{"compound": "Rb4Ho4TcGe", "space_group": "P-1, no. 2", "method": "r2SCAN", "volume of the conventional unit cell (Z = 4) [Å³]": 1934}
{"compound": "SnPtSe4", "space_group": "C2/m, no. 12", "method": "rev-vdW-DF2", "volume of the conventional unit cell [Å³]": 285.8, "number of formula units Z": 2, "volume per atom [Å³]": 23.82}
{"compound": "Li2CaPd2O4", "space_group": "C2/m, no. 12", "method": "r2SCAN", "volume of the conventional unit cell (Z = 2) [Å³]": 207.4}
{"compound": "double perovskite Sr2YTaO6", "method": "PBE+D3", "volume of the conventional unit cell (Z = 2) [Å³]": 281.8}
{"compound": "Cd2SeTe", "space_group": "P-4m2", "method": "r2SCAN", "volume of the conventional unit cell [Å³]": 127.9, "number of atoms in the cell": 4}
{"compound": "SnSi2", "space_group": "P3m1, no. 156", "method": "GFN1-xTB (tight binding)", "volume of the conventional unit cell [Å³]": 304.4, "number of formula units Z": 4, "volume per atom [Å³]": 25.37}
{"compound": "Bi2Sb2S3Te3", "space_group": "Pm, no. 6", "method": "r²SCAN+D3(BJ)", "volume of the conventional unit cell [Å³]": 301.0, "number of formula units Z": 1, "volume per atom [Å³]": 30.10}
{"compound": "Pb4P3", "space_group": "R-3m, no. 166", "method": "r²SCAN+rVV10", "volume of the conventional unit cell (hexagonal axes, Z = 3) [Å³]": 549.1, "volume per atom [Å³]": 26.15}
{"compound": "TiRu3C", "space_group": "Pm-3m, no. 221", "method": "HSE06", "volume of the conventional unit cell [Å³]": 62.72, "number of atoms in the cell": 5}
{"compound": "chalcopyrite AuInTe2", "method": "PBEsol", "volume of the conventional unit cell [Å³]": 521.9, "number of atoms in the cell": 16, "volume per atom [Å³]": 32.62}
{"compound": "Na2LuYO4", "space_group": "C2/c, no. 15", "method": "HSE06", "volume of the conventional unit cell (32 atoms) [Å³]": 424.0, "volume per atom [Å³]": 13.25}
{"compound": "Cs2K2CdP2", "space_group": "R-3m, no. 166", "method": "r²SCAN+rVV10", "volume of the conventional unit cell (hexagonal axes) [Å³]": 836.6, "number of atoms in the cell": 21, "volume per atom [Å³]": 39.84}